formula, space group, theory, specific heat capacity at 300 K [kJ/(kg K)]
beta-Cu2V2O7, C2/c, r²SCAN, 0.596
YBiO₃, R3c, r²SCAN, 0.304
NiTi₂O₅, Cmcm, r2SCAN+U, 0.648
wurtzite GaAs, P63mc, r²SCAN, 0.323
GaAl3As4, P-43m, r²SCAN, 0.397
zinc-blende gallium(III) antimonide, -, r2SCAN+rVV10, 0.249
BaSrO₂, R3̄m, r²SCAN, 0.366
InGaO3, R-3, r²SCAN, 0.420
Sc₃VO₆, R3̄, r2SCAN+U, 0.683